{"formula": "RbMg4As2P", "sg": "P4/mmm", "xc": "a thermal average over PBEsol's bands (fitted to HSE06's)", "electron conductivity mass m*c from the HSE06 band structure [m₀]": 0.386}